orthorhombic In2AgBaGe (space group Imm2); r2SCAN meta-GGA; In 5p PDOS per atom integrated over occupied states: 2.3; barycentre of the filled part of the In 5p band referenced to the Fermi energy: -3.03 eV; Ge 4s PDOS per atom integrated over occupied states: 1.5; barycentre of the filled part of the Ge 4s band referenced to the Fermi energy: -8.53 eV; Ge 4p PDOS per atom integrated over occupied states: 3.3; barycentre of the filled part of the Ge 4p band referenced to the Fermi energy: -2.62 eV
orthorhombic Zn2PtSr (space group Cmcm); r2SCAN meta-GGA; Pt 5d PDOS per atom integrated over occupied states: 9.5; barycentre of the filled part of the Pt 5d band referenced to the Fermi energy: -3.35 eV; Zn 3d PDOS per atom integrated over occupied states: 10; barycentre of the filled part of the Zn 3d band referenced to the Fermi energy: -7.36 eV
tetragonal Zn2AuSrGe (space group I4mm); r2SCAN meta-GGA; Au 5d PDOS per atom integrated over occupied states: 9.8; barycentre of the filled part of the Au 5d band referenced to the Fermi energy: -4.91 eV; Zn 3d PDOS per atom integrated over occupied states: 10; barycentre of the filled part of the Zn 3d band referenced to the Fermi energy: -7.46 eV; Ge 4s PDOS per atom integrated over occupied states: 1.7; barycentre of the filled part of the Ge 4s band referenced to the Fermi energy: -8.59 eV
tetragonal Y4SbSe3 (space group I4/mmm); r2SCAN+rVV10; Y 4d PDOS per atom integrated over occupied states: 2.1; Sb 5s PDOS per atom integrated over occupied states: 1.4; barycentre of the filled part of the Sb 5s band referenced to the Fermi energy: -10.42 eV; Sb 5p PDOS per atom integrated over occupied states: 3.9; barycentre of the filled part of the Sb 5p band referenced to the Fermi energy: -3.37 eV; Se 4p PDOS per atom integrated over occupied states: 4.6
monoclinic PaCe2Rb3Se6 (space group C2/m); r2SCAN+rVV10; Rb 4p PDOS per atom integrated over occupied states: 6.0; barycentre of the filled part of the Rb 4p band referenced to the Fermi energy: -12.72 eV; Ce 5d PDOS per atom integrated over occupied states: 1.7; Ce 4f PDOS per atom integrated over occupied states: 1.3; barycentre of the filled part of the Ce 4f band referenced to the Fermi energy: -0.91 eV; Pa 6d PDOS per atom integrated over occupied states: 2.2
monoclinic CoNa2GeO4 (space group Pc); r2SCAN+U; Co 3d PDOS per atom integrated over occupied states: 7.2; centre of gravity of the occupied Co 3d states with respect to the top of the valence band: -2.47 eV; Ge 4s PDOS per atom integrated over occupied states: 0.5; centre of gravity of the occupied Ge 4s states with respect to the top of the valence band: -7.50 eV; Ge 4p PDOS per atom integrated over occupied states: 1.0; centre of gravity of the occupied Ge 4p states with respect to the top of the valence band: -4.56 eV
tetragonal NiFeScSi2 (space group I-4m2); r2SCAN meta-GGA; Sc 3d PDOS per atom integrated over occupied states: 1.9; barycentre of the filled part of the Sc 3d band referenced to the Fermi energy: -2.21 eV; Fe 3d PDOS per atom integrated over occupied states: 7.0; barycentre of the filled part of the Fe 3d band referenced to the Fermi energy: -1.97 eV; Ni 3d PDOS per atom integrated over occupied states: 8.9; barycentre of the filled part of the Ni 3d band referenced to the Fermi energy: -2.52 eV
HfPdAu (space group Cmmm); r2SCAN meta-GGA; Hf 5d PDOS per atom integrated over occupied states: 3.0; barycentre of the filled part of the Hf 5d band referenced to the Fermi energy: -3.02 eV; Pd 4d PDOS per atom integrated over occupied states: 9.2; barycentre of the filled part of the Pd 4d band referenced to the Fermi energy: -3.29 eV; Au 5d PDOS per atom integrated over occupied states: 9.5; barycentre of the filled part of the Au 5d band referenced to the Fermi energy: -5.50 eV